DFT results

formula & symmetry & method & cell volume V (20 atoms) [Å³] \\
\hline
Hg5SeTe4 & I4/mmm, #139 & r²SCAN & 551.2 \\